First-principles data

MnP-type NiSi
functional: r2SCAN
conventional cell volume (8 atoms): 95.22 Å³
volume per atom: 11.90 Å³

MoIr<sub>3</sub>Pt<sub>2</sub> (space group C2/m)
functional: PBEsol
conventional cell volume (12 atoms): 173.8 Å³

HfCoGe (space group P-62m)
functional: SevenNet-l3i5 (machine-learned potential)
conventional cell volume: 136.9 Å³
number of atoms in the cell: 9

Ag2CdI4 (space group I-42m)
functional: r2SCAN+rVV10
conventional cell volume: 512.6 Å³
number of formula units Z: 2

BaBeSbH (space group P3m1)
functional: r2SCAN+D4
conventional cell volume: 84.79 Å³
number of formula units Z: 1
volume per atom: 21.20 Å³

Cu2SnS2Se (space group Cmc21)
functional: r2SCAN
conventional cell volume (Z = 4): 505.0 Å³

Re2GaC (space group P-6m2)
functional: r2SCAN
conventional cell volume: 49.46 Å³
number of atoms in the cell: 4

TiCu (space group R-3m)
functional: PBE
conventional cell volume (hexagonal axes): 88.42 Å³
number of formula units Z: 3

Ge<sub>2</sub>S<sub>3</sub>Se (space group Cm)
functional: LDA
conventional cell volume: 296.1 Å³
number of formula units Z: 2
volume per atom: 24.67 Å³

ordered Sn<sub>0.25</sub>Si<sub>0.5</sub>Ge<sub>0.25</sub> (space group P3m1)
functional: PBEsol
conventional cell volume: 96.45 Å³
number of atoms in the cell: 4

Fe<sub>6</sub>O (space group P-31m)
functional: PBEsol
conventional cell volume: 74.42 Å³
number of atoms in the cell: 7

PtIrO<sub>4</sub> (space group Fdd2)
functional: PBEsol
conventional cell volume (48 atoms): 508.3 Å³

zincblende CuBr
functional: r2SCAN
conventional cell volume: 180.9 Å³
number of formula units Z: 4

B<sub>4</sub>PAsSb<sub>2</sub> (space group Pmm2)
functional: PET-OMat-S (machine-learned potential)
conventional cell volume: 123.9 Å³
number of atoms in the cell: 8

CsHgScCl<sub>6</sub> (space group P312)
functional: r2SCAN
conventional cell volume: 307.5 Å³
number of formula units Z: 1

Cu<sub>3</sub>SiO<sub>3</sub> (space group P222<sub>1</sub>)
functional: r2SCAN
conventional cell volume (14 atoms): 189.8 Å³

CuAl<sub>3</sub>P<sub>2</sub>S<sub>2</sub> (space group P-4m2)
functional: MACE-MPA-0 (machine-learned potential)
conventional cell volume (Z = 1): 158.9 Å³

NbW<sub>4</sub>S<sub>8</sub>Se<sub>2</sub> (space group Cm)
functional: rVV10
conventional cell volume (30 atoms): 580.0 Å³

B<sub>4</sub>PN<sub>3</sub> (space group P-43m)
functional: LDA
conventional cell volume (8 atoms): 56.96 Å³
volume per atom: 7.120 Å³

IrPtGa2 (space group P4/mmm)
functional: r2SCAN
conventional cell volume: 57.48 Å³
number of atoms in the cell: 4

Cd<sub>4</sub>As<sub>2</sub>I<sub>3</sub> (space group Pa-3)
functional: r2SCAN
conventional cell volume (Z = 8): 2267 Å³

V3S5Se (space group P3m1)
functional: r2SCAN+D3(BJ)
conventional cell volume (9 atoms): 159.7 Å³

K<sub>2</sub>TaSbO<sub>6</sub> (space group P4/mmm)
functional: r2SCAN
conventional cell volume: 126.0 Å³
number of formula units Z: 1
volume per atom: 12.60 Å³

RbCa<sub>4</sub>AsO<sub>3</sub> (space group P-6m2)
functional: PBE
conventional cell volume (9 atoms): 225.4 Å³

TlAlPAs (space group Cc)
functional: rev-vdW-DF2
conventional cell volume: 410.9 Å³
number of formula units Z: 4

Co<sub>7</sub>Ni<sub>5</sub> (space group Pmm2)
functional: HSE06
remark: doubtful: the cell isn't fully relaxed
conventional cell volume: 141.8 Å³
number of formula units Z: 1

ZrTa<sub>2</sub>C<sub>3</sub> (space group C2/m)
functional: PBEsol
conventional cell volume (Z = 2): 137.6 Å³

In4NAs2P (space group R3m)
functional: HSE06
conventional cell volume (hexagonal axes): 583.2 Å³
number of atoms in the cell: 24

Sc<sub>6</sub>TeSe<sub>5</sub> (space group C2/m)
functional: r2SCAN
conventional cell volume: 509.5 Å³
number of atoms in the cell: 24

TiTa2Ge6 (space group C222)
functional: HSE03
conventional cell volume (Z = 2): 285.4 Å³
volume per atom: 15.85 Å³

SnSe<sub>2</sub>O<sub>6</sub> (space group Pa-3)
functional: PBEsol
conventional cell volume (Z = 4): 558.9 Å³

Cs3Ag2Cl2Br3 (space group I4/mmm)
functional: PBEsol
conventional cell volume (20 atoms): 710.3 Å³